First-principles data

Calculations on tetragonal Mg$_2$Ru$_5$GaSi$_2$ [P4/mbm, no. 127] with r²SCAN yield a minimum ruthenium–silicon bond distance d$_{min}$ of 2.34 Å, a minimum ruthenium–gallium bond distance d$_{min}$ of 2.56 Å and a minimum magnesium–silicon bond distance d$_{min}$ of 2.72 Å.
With r²SCAN, we obtain for rhombohedral CdSnF$_6$ [R$\bar{3}$, no. 148] a minimum tin–fluorine bond distance d$_{min}$ of 1.97 Å and a minimum cadmium–fluorine bond distance d$_{min}$ of 2.23 Å.
With r²SCAN, we obtain for hexagonal K$_3$MgIr$_2$O$_9$ [P6$_3$/mmc, no. 194] a minimum iridium–oxygen bond distance d$_{min}$ of 1.84 Å, a minimum magnesium–oxygen bond distance d$_{min}$ of 2.07 Å and a minimum potassium–oxygen bond distance d$_{min}$ of 2.82 Å.
With r²SCAN+U, we obtain for Ac3FeGa2O9 [P-3m1] a minimum gallium–oxygen bond distance d$_{min}$ of 1.96 Å, a minimum iron–oxygen bond distance d$_{min}$ of 2.00 Å and a minimum actinium–oxygen bond distance d$_{min}$ of 2.79 Å.
With r²SCAN, we obtain for Y3Zn8Ga3 [Immm] a Zn–Zn nearest-neighbor distance of 2.48 Å, a minimum zinc–gallium bond distance d$_{min}$ of 2.51 Å and a minimum yttrium–zinc bond distance d$_{min}$ of 3.05 Å.
Calculations on cubic Nb$_6$MoSn [Pm$\bar{3}$, no. 200] with r²SCAN yield a Nb–Nb nearest-neighbor distance of 2.52 Å, a minimum niobium–molybdenum bond distance d$_{min}$ of 2.91 Å and a minimum niobium–tin bond distance d$_{min}$ of 2.96 Å.
With r²SCAN, we obtain for cubic HfZrMnCu [F$\bar{4}$3m, no. 216] a minimum hafnium–copper bond distance d$_{min}$ of 2.77 Å and a minimum zirconium–manganese bond distance d$_{min}$ of 2.77 Å.
Calculations on tetragonal CrFe$_2$GaC [P4/mmm, no. 123] with r²SCAN yield a minimum iron–carbon bond distance d$_{min}$ of 1.91 Å, a minimum chromium–carbon bond distance d$_{min}$ of 1.94 Å and a minimum chromium–gallium bond distance d$_{min}$ of 2.70 Å.
With r²SCAN+rVV10, we obtain for orthorhombic Cs$_2$NiCrS$_4$ [Fddd, no. 70] a minimum chromium–sulfur bond distance d$_{min}$ of 2.13 Å, a minimum nickel–sulfur bond distance d$_{min}$ of 2.20 Å and a minimum cesium–sulfur bond distance d$_{min}$ of 3.46 Å.
Calculations on tetragonal Sr$_2$MgAu$_4$Ga$_3$ [P$\bar{4}$m2, no. 115] with r²SCAN yield a minimum gold–gallium bond distance d$_{min}$ of 2.57 Å, a minimum magnesium–gold bond distance d$_{min}$ of 2.69 Å and a minimum strontium–gallium bond distance d$_{min}$ of 3.43 Å.
With r²SCAN+rVV10, we obtain for triclinic TlHS$_4$ [P$\bar{1}$, no. 2] a minimum hydrogen–sulfur bond distance d$_{min}$ of 1.37 Å, a S–S nearest-neighbor distance of 2.06 Å and a minimum thallium–sulfur bond distance d$_{min}$ of 3.05 Å.
Calculations on CaPt3O4 [Pm-3n] with r²SCAN yield a minimum platinum–oxygen bond distance d$_{min}$ of 2.05 Å and a minimum calcium–oxygen bond distance d$_{min}$ of 2.51 Å.
With r²SCAN+rVV10, we obtain for monoclinic FeVSe$_2$ [P2$_1$/c, no. 14] a Fe–Fe nearest-neighbor distance of 2.33 Å, a minimum iron–selenium bond distance d$_{min}$ of 2.40 Å and a minimum vanadium–selenium bond distance d$_{min}$ of 2.55 Å.
With r²SCAN, we obtain for TbNi₁₀Si₂ [P4/nmm, tetragonal] a minimum nickel–silicon bond distance d$_{min}$ of 2.29 Å, a Ni–Ni nearest-neighbor distance of 2.37 Å and a minimum terbium–nickel bond distance d$_{min}$ of 2.86 Å.
Calculations on orthorhombic Ba$_3$HfF$_{10}$ [Cmcm, no. 63] with r²SCAN yield a minimum hafnium–fluorine bond distance d$_{min}$ of 2.04 Å and a minimum barium–fluorine bond distance d$_{min}$ of 2.61 Å.
Calculations on Ni5Pt2Sb [Fmmm] with r²SCAN yield a minimum nickel–platinum bond distance d$_{min}$ of 2.59 Å, a Ni–Ni nearest-neighbor distance of 2.60 Å and a minimum nickel–antimony bond distance d$_{min}$ of 2.60 Å.
With r²SCAN+rVV10, we obtain for orthorhombic Ag$_2$ZnI$_3$Br [Pmn2$_1$, no. 31] a minimum zinc–bromine bond distance d$_{min}$ of 2.42 Å, a minimum zinc–iodine bond distance d$_{min}$ of 2.61 Å and a minimum silver–bromine bond distance d$_{min}$ of 2.74 Å.
Calculations on triclinic Na$_2$CoSi$_4$O$_{10}$ [P$\bar{1}$, no. 2] with r²SCAN+U yield a minimum silicon–oxygen bond distance d$_{min}$ of 1.57 Å, a minimum cobalt–oxygen bond distance d$_{min}$ of 2.01 Å and a minimum sodium–oxygen bond distance d$_{min}$ of 2.31 Å.
With r²SCAN, we obtain for tetragonal MgAg$_2$Sb [I4/mmm, no. 139] an Ag–Ag nearest-neighbor distance of 2.99 Å and a minimum magnesium–antimony bond distance d$_{min}$ of 2.99 Å.
Calculations on orthorhombic Na$_2$ScF$_5$ [Cmcm, no. 63] with r²SCAN yield a minimum scandium–fluorine bond distance d$_{min}$ of 1.97 Å and a minimum sodium–fluorine bond distance d$_{min}$ of 2.20 Å.
With r²SCAN, we obtain for orthorhombic GdTc$_4$Ge$_2$ [Cmmm, no. 65] a Ge–Ge nearest-neighbor distance of 2.50 Å, a Tc–Tc nearest-neighbor distance of 2.52 Å and a minimum gadolinium–germanium bond distance d$_{min}$ of 3.17 Å.
Calculations on tetragonal ScIn$_4$ [I4/m, no. 87] with r²SCAN yield an In–In nearest-neighbor distance of 3.12 Å and a minimum scandium–indium bond distance d$_{min}$ of 3.19 Å.
Calculations on CsHg2F5 [Immm] with r²SCAN yield a minimum mercury–fluorine bond distance d$_{min}$ of 2.26 Å and a minimum cesium–fluorine bond distance d$_{min}$ of 2.98 Å.
Calculations on CaAgSb [P63mc] with r²SCAN+rVV10 yield a minimum silver–antimony bond distance d$_{min}$ of 2.81 Å and a minimum calcium–silver bond distance d$_{min}$ of 3.10 Å.
Calculations on K3IrF6 [P21/c] with r²SCAN yield a minimum iridium–fluorine bond distance d$_{min}$ of 2.02 Å and a minimum potassium–fluorine bond distance d$_{min}$ of 2.53 Å.
With r²SCAN+rVV10, we obtain for trigonal GaSiSe$_3$ [P$\bar{3}$1m, no. 162] a Si–Si nearest-neighbor distance of 2.26 Å, a minimum silicon–selenium bond distance d$_{min}$ of 2.28 Å and a minimum gallium–selenium bond distance d$_{min}$ of 2.64 Å.
Calculations on orthorhombic RhGaGe [Ima2, no. 46] with r²SCAN yield a minimum rhodium–germanium bond distance d$_{min}$ of 2.59 Å and a minimum rhodium–gallium bond distance d$_{min}$ of 2.60 Å.
Calculations on lorenzenite (Na$_2$Ti$_2$Si$_2$O$_9$) with r²SCAN yield a minimum silicon–oxygen bond distance d$_{min}$ of 1.60 Å, a minimum titanium–oxygen bond distance d$_{min}$ of 1.82 Å and a minimum sodium–oxygen bond distance d$_{min}$ of 2.31 Å.
Calculations on orthorhombic PuOsH$_5$ [Cmcm, no. 63] with r²SCAN yield a minimum osmium–hydrogen bond distance d$_{min}$ of 1.70 Å and a minimum plutonium–hydrogen bond distance d$_{min}$ of 2.34 Å.
With r²SCAN+U, we obtain for NaCrO(PO4) [C2/c] a minimum phosphorus–oxygen bond distance d$_{min}$ of 1.54 Å, a minimum chromium–oxygen bond distance d$_{min}$ of 1.78 Å and a minimum sodium–oxygen bond distance d$_{min}$ of 2.28 Å.
With r²SCAN, we obtain for Ba2Ti6O11N2 [Cm] a minimum titanium–oxygen bond distance d$_{min}$ of 1.81 Å, a minimum titanium–nitrogen bond distance d$_{min}$ of 1.93 Å and a minimum barium–oxygen bond distance d$_{min}$ of 2.67 Å.
Calculations on Mg3(PO4)2·8H2O [C2/m] with r²SCAN+rVV10 yield a minimum hydrogen–oxygen bond distance d$_{min}$ of 0.98 Å, a minimum phosphorus–oxygen bond distance d$_{min}$ of 1.54 Å and a minimum magnesium–oxygen bond distance d$_{min}$ of 2.01 Å.